Formula & Symmetry & Method & Result \\
\hline
monoclinic As4Ga3P2Sb3 & Cm & rev-vdW-DF2 & unit-cell volume 583.3 Å³; number of formula units Z 2 \\
monoclinic Pa2Rb3Se6Tl & C2/m & r²SCAN+rVV10 & unit-cell volume 792.0 Å³; number of atoms in the cell 24 \\
hexagonal BaI2 & P-62m & r2SCAN meta-GGA & unit-cell volume 384.6 Å³; number of formula units Z 3 \\
Eu3SbN & Pm-3m & r²SCAN+rVV10 & unit-cell volume 123.7 Å³; number of atoms in the cell 5 \\
monoclinic AgAu3In & P21/m & r2SCAN meta-GGA & unit-cell volume 182.5 Å³; number of atoms in the cell 10; volume per atom 18.25 Å³ \\
rhombohedral AlGaN2 & R3m & DFT-LDA & unit-cell volume (hexagonal axes) 254.6 Å³; number of atoms in the cell 24 \\
monoclinic AsAt3P2Sr6 & C2/m & DFT (PBEsol) & unit-cell volume (Z = 4) 1682 Å³ \\
monoclinic AuSb & P21/m & PET-OMat-S (machine-learned potential) & unit-cell volume (4 atoms) 92.39 Å³ \\
tetragonal As2LaPd2 & I4/mmm & r2SCAN meta-GGA & unit-cell volume 195.8 Å³; number of atoms in the cell 10; volume per atom 19.58 Å³ \\
cubic CoMg6O8 & Fm-3m & r2SCAN meta-GGA & unit-cell volume 579.0 Å³; number of atoms in the cell 60 \\
tetragonal As2HfRh2Ti & P-4m2 & DFT-LDA & unit-cell volume 102.4 Å³; number of atoms in the cell 6 \\
monoclinic AuSb4 & C2/c & PET-OMAD-S (machine-learned potential) & unit-cell volume (20 atoms) 527.6 Å³ \\
Na2CdSe2 & I-42d & r²SCAN+rVV10 & unit-cell volume (Z = 4) 509.8 Å³ \\
Y3BiO6 & R-3 & r2SCAN meta-GGA & unit-cell volume (hexagonal axes, Z = 6) 933.0 Å³; volume per atom 15.55 Å³ \\
Rh & - & r2SCAN meta-GGA & unit-cell volume (4 atoms) 55.81 Å³ \\
RuAl7 & Pmmm & r²SCAN+SOC & unit-cell volume (8 atoms) 121.2 Å³ \\
orthorhombic Au5Cu & Cmmm & HSE06 hybrid DFT & unit-cell volume 200.7 Å³; number of formula units Z 2 \\
orthorhombic HfSi2Ti & Pmmm & DFT (PBE) & unit-cell volume 64.49 Å³; number of formula units Z 1 \\
AsSeI & Pna21 & r²SCAN+rVV10 & unit-cell volume (12 atoms) 360.1 Å³ \\
tetragonal AuBaTe2 & I-42d & r²SCAN+rVV10 & unit-cell volume (Z = 4) 522.1 Å³; volume per atom 32.63 Å³ \\
cubic B6La & Pm-3m & r²SCANh & unit-cell volume (Z = 1) 71.40 Å³ \\
tetragonal Cr5V3 & P4/mmm & r2SCAN meta-GGA & unit-cell volume (Z = 1) 95.13 Å³; volume per atom 11.89 Å³ \\
orthorhombic S2Si & - & rev-vdW-DF2 & unit-cell volume 290.9 Å³; number of atoms in the cell 12 \\
orthorhombic BaGe2MnO7 & Cmcm & PBE+U & unit-cell volume (44 atoms) 660.0 Å³ \\